{"formula": "MgHg5Se4Te2", "sg": "P3m1", "case": "-1% (0001) biaxial strain", "xc": "PET-MAD-S 1.6 (machine-learned potential)", "remark": "without LO-TO splitting", "ω_max(Γ) [1/cm]": 263}
{"formula": "orthorhombic Ru4Si3(001) covered by rutile IrO2(110)", "xc": "r2SCAN+rVV10", "work of separation W_sep [J/m²]": 2.91, "closest atomic contact across the interface [Å]": 1.64, "contact potential across the interface [eV]": 1.55}
{"formula": "ZrNiCuAl", "sg": "F-43m", "case": "+1.5% biaxial strain in the (001) plane, other dimensions held", "xc": "MS-PBEl", "average DOS within approximately ±0.2 eV of the Fermi level [states/eV per atom]": 0.458, "⟨v_F⟩ [10⁵ m/s]": 3.850, "strain-induced change in total energy [meV per atom]": 5.568, "average of the two in-plane principal stresses (tension taken as positive) [GPa]": 4.446}
{"formula": "Ni6CuZn", "sg": "P-6m2", "xc": "r2SCAN", "average Ni Bader charge [e]": -0.05, "average Cu Bader charge [e]": 0.03, "average Zn Bader charge [e]": 0.30}
{"formula": "Sc4AsTe3", "sg": "Cmmm", "xc": "r2SCAN", "r.m.s. amplitude of vibration of tellurium parallel to the a axis at 298 K [Å]": 0.090, "r.m.s. amplitude of vibration of tellurium parallel to the b axis at 298 K [Å]": 0.090, "rms thermal displacement of Te atoms parallel to c at 298 K [Å]": 0.090}
{"formula": "NiIr2Ga3", "sg": "P4/mmm", "xc": "r2SCAN", "theoretical E_g [eV]": 0.00}
{"formula": "BaZrSb2", "sg": "R-3m", "xc": "r2SCAN+rVV10", "occupation n_5p per Ba atom": 6.0, "occupied Ba 5p band center relative to the Fermi level [eV]": -13.64, "occupation n_4d per Zr atom": 2.8, "occupied Zr 4d band center relative to the Fermi level [eV]": -2.25, "occupation n_5s per Sb atom": 1.7, "occupied Sb 5s band center relative to the Fermi level [eV]": -8.93}
{"formula": "beta-SrHfS3", "case": "Eu_Sr defect, at the defect's most favorable μ limit", "xc": "r2SCAN with HSE06 band edges", "defect formation energy E^f for a mid-gap Fermi level [eV]": -0.02}
{"formula": "Zn4Se3S", "sg": "R3m", "case": "p-type carriers", "xc": "r2SCAN + spin-orbit coupling", "S (600 K, doping 1e+18 cm⁻³) [μV/K]": 566, "S (600 K, doping 1e+19 cm⁻³) [μV/K]": 371, "S (600 K, doping 1e+20 cm⁻³) [μV/K]": 194}
{"formula": "HfNbC2", "sg": "R-3m", "case": "(0001)-oriented surface, outermost layer a half-occupied layer of Hf, subsurface C", "xc": "r2SCAN", "work function [eV]": 3.51}
{"formula": "CuAuAl2O4", "sg": "P-6m2", "xc": "r2SCAN shifted to the HSE06 gap", "index of refraction at 589 nm for light polarized perpendicular to the c-axis": 2.97, "real part of the refractive index for E ∥ c at 589 nm": 2.26}
{"formula": "Ca4EuO(BO3)3", "sg": "Cm", "xc": "r2SCAN", "upper limit of the energy barrier to polarisation reversal [meV per atom]": 163, "upper bound on the polar well depth [meV per atom]": 145, "ideal polarisation reversal field (upper limit) [MV/cm]": 170, "energy difference ΔE (non-polar reference minus polar structure) [meV per atom]": 145}
{"formula": "YPtAu2", "sg": "Cmcm", "xc": "r2SCAN", "Y-site V_zz [×10²¹ V/m²]": 6.80, "EFG asymmetry (Y)": 0.23}
{"formula": "Cs3Mn2InBr9", "sg": "P-3m1", "xc": "r2SCAN+U+rVV10", "mean atomic volume [Å3/atom]": 32.5}
{"formula": "Mo5As4", "sg": "I4/m", "xc": "r2SCAN", "interband contribution to ε_2 at 3 eV": 22, "interband contribution to ε_2 at 5 eV": 13}
{"formula": "Zn8Se7S", "sg": "F-43m", "case": "(100) surface, ending in half a plane of Zn over 4 Se, from the bulk band edges", "xc": "r2SCAN", "CBM depth below vacuum [eV]": 3.70}